Crystal, Symmetry, Case, Functional, Remark, Result, lab value
orthorhombic SrIn4Se7, Pmn2_1, -, r2SCAN+rVV10, -, Vzz at the Sr nucleus -4.00 ×10²¹ V/m²; EFG asymmetry (Sr) 0.36; magnitude of the Sr quadrupole coupling constant 29.5 MHz; highest Sr NQR frequency 4.87 MHz, -
ST12 germanium, -, -, r2SCAN, -, energy above the hull (EAH) 177 meV/atom; E_coh 3.70 eV per atom; calculated density 5.77 g cm⁻³, "density 5880 kg/m³, or 5.88 g/cm³ (γ, tP12, metastable, decompressed from high pressure); Ge (diamond structure, Fd-3m): cohesive energy 372 kJ/mol"
monoclinic Co2RuIr2, C2/m, -, r2SCAN with spin–orbit coupling, -, Co orbital magnetic moment (spin quantization axis along b) 0.071 Bohr magnetons, -
"BaSi on Si(001), with segregated Sc", -, -, r2SCAN with HSE06 band edges, this method failed its lab check, ΦBn 0.15 eV; ΦBp 0.97 eV, -
tetragonal Eu2BrClF2, P4mm, -, r2SCAN, -, CBM effective mass 0.63 m_e, -
monoclinic titanium trichloride, C2/c, -, HSE06, -, maximum absolute site-projected moment within Ti spheres 0.82 Bohr magnetons, -
triclinic PdAu3Zn8, P1, -, r2SCAN, -, "Drude plasma energy ħΩ_p 5.38 eV; vF,rms 8.43 ×10⁵ m/s; product of resistivity and mean free path 15.5 ×10⁻¹⁶ Ω m²; lowest free-carrier plasma energy 5.06 eV; maximum plasma frequency 5.75 eV; product of resistivity and electron mean free path along the most favourable axis 14.3 ×10⁻¹⁶ Ω m²", -
tetragonal Nb2RhPt, I4/mmm, "(001) slab, top layer RhPt, then 2 Nb", r2SCAN, -, WF 4.46 eV, -
trigonal Zr10GaSb6, P-31m, -, r2SCAN, -, g(EF) 0.49 per eV per atom, -
triclinic SrFeN2, P-1, -, r2SCAN shifted to the HSE06 gap, -, "n(589 nm) at 19° from the a axis 2.71; n(589 nm) at 35° from the b axis 2.75; refractive index (589 nm, 14° from c) 3.77", -
NiAs-type ZrTe, P63/mmc, -, r2SCAN, -, density of states at the Fermi level with spin-orbit coupling 0.37 per eV per atom, -
tetragonal AgZn2MnS4, I-42m, -, r2SCAN, -, g(EF) 0.36 per eV per atom, -
Ba5I2O12, Pnma, -, r2SCAN, -, energy above the hull (EAH) 0.0 meV/atom; E_coh 4.53 eV per atom; calculated density 6.04 g cm⁻³; heat of formation with spin-orbit effects included -2.061 eV per atom, Ba5I2O12 (phase not stated): formation enthalpy -944.7 kcal/mol (298 K)
HfZrO4, Pc, "F on O's site next to Ta on Hf's site, an ordered alloy", r2SCAN, -, binding energy Eb for F_O^{•} + Ta_Hf^{•} → (F_O-Ta_Hf)^{••} (energy released on pairing) -0.25 eV; binding energy Eb for F_O^{•} + Ta_Hf^{×} → (F_O-Ta_Hf)^{•} (energy released on pairing) -0.05 eV, -
monoclinic RaS2, C2/c, +0.8% biaxial strain in the (001) plane, HSE06, -, lowest zone-center optical phonon frequency (negative if imaginary) 50.36 1/cm, -
tetragonal Ca2PdSn2, P4/mbm, -, r2SCAN, -, magnitude of the Pd quadrupole coupling constant 33.2 MHz; highest Pd NQR frequency 9.97 MHz; Vzz at the Sn nucleus -18.7 ×10²¹ V/m²; EFG asymmetry (Sn) 0.54, -
Pd3GaAs, Pmc21, -, r2SCAN, -, ρλ along the worst axis 27.1 ×10⁻¹⁶ Ω m², -
monoclinic LiAlP2S6, C2/c, "2D sheet, 1 layer", mBEEF, -, calculated bandgap energy 3.54 eV, -
Ga2Te5, C2/m, -, r2SCAN+rVV10, -, average QTAIM charge of Ga 0.68 e; average QTAIM charge of Te -0.27 e, -
tetragonal ordered CsNa0.5Li0.5Se, P-4m2, -, WC, -, lowest zone-center optical phonon frequency (negative if imaginary) 51.25 1/cm, -
orthorhombic In2Ga3As2Bi3, Imm2, +0.75% biaxial strain in the (001) plane, SevenNet-0 (machine-learned potential), -, cell volume per atom 31.9 A^3/atom, -
triclinic PtSi3As2, P1, -, r2SCAN, -, electron effective mass along a direction 12° from [1−1−1] 0.12 m_e; electron effective mass along a direction 13° from [1−11] 0.30 m_e; electron effective mass along a direction 9° from [110] 1.3 m_e, -
NaCl-type gallium nitride, -, "(110) slab, 10.5 Å film", r2SCAN, -, surface energy 2.10 J m-2, -
SrPd2SnSi, P4/nmm, -, r2SCAN, -, unscreened plasma energy ħω_pl 4.8 eV; Fermi-surface rms of the electron group velocity 0.63 ×10⁶ m/s; electron–phonon coupling-weighted log-average phonon energy ħω_log 9.0 meV; coupling-weighted RMS phonon energy 14 meV; product λ⟨ω²⟩ of electron-phonon coupling strength and mean-square phonon energy 130 meV²; energy below which phonons contribute 50% of the EPC constant λ 8.4 meV, -
cubic lithium orthoniobate, I-43m, niobium interstitial, HSE06, -, (4+/5+) level relative to the valence band maximum 2.86 eV; (4+/5+) level's depth below the conduction band minimum 2.78 eV; (2+/3+) level relative to the valence band maximum 3.76 eV; (2+/3+) level's depth below the conduction band minimum 1.88 eV, -
amorphous Zr79Nb21, -, -, r2SCAN, a learned potential made the glass; some cells are partly ordered; not converged, Seebeck coefficient S at 300 K 0.0 μV/K, -
cubic Sc6Sn2ON, Fm-3m, -, r2SCAN, -, number of electrons in occupied 2p states per O atom 5.0; centroid of the occupied O 2p PDOS (EF = 0) -7.08 eV; number of electrons in occupied 2p states per N atom 4.2; centroid of the occupied N 2p PDOS (EF = 0) -4.98 eV, -
rhombohedral La9InGe3S21, R3, -, r2SCAN with spin–orbit coupling, -, spin-orbit-induced spin splitting in the valence band 0.00 meV; valence-band spin-splitting coefficient α 0.05 eV Å; SOC-induced conduction-band spin splitting 2 meV, -
monoclinic Ag3Al5, Cm, -, r2SCAN, -, NN Ag–Al separation 2.73 angstrom, -
cubic Y4SiSe3, Pm-3m, -, r2SCAN, -, NN Y–Se separation 2.89 angstrom; NN Y–Si separation 2.89 angstrom, -
rhombohedral SrTbIr4, R-3m, -, r2SCAN, -, bulk modulus K 179 GPa, -
AgIBr2, C2/m, "(100) surface, 14.7 Å film", rMGGAC, -, calculated bandgap energy 1.24 eV, -